Computed values

r2SCAN run on chromium uranium selenide CrUSe3 (Pnma) finished: mean Bader charge (Cr) = 1.17 e, mean Bader charge (U) = 1.94 e, mean Bader charge (Se) = -1.04 e
HSE06 run on C10H12O4 (P-1) finished: calculated least direct gap = 2.50 eV, calculated band gap with spin-orbit coupling = 2.50 eV
MACE-MPA-0 (machine-learned potential) run on intermetallic AgAuAl2 (P-1), 2/2 superlattice finished: bulk modulus = 91 GPa
HSE06 run on dysprosium palladium antimonide DyPdSb (P63mc), electrons finished: Seebeck coefficient at 300 K (doping 1e+18 per cm³) = -13 μV/K, Seebeck coefficient at 300 K (doping 1e+19 per cm³) = -15 μV/K, Seebeck coefficient at 300 K (doping 1e+20 per cm³) = -29 μV/K, Seebeck coefficient at 300 K (doping 1e+21 per cm³) = -46 μV/K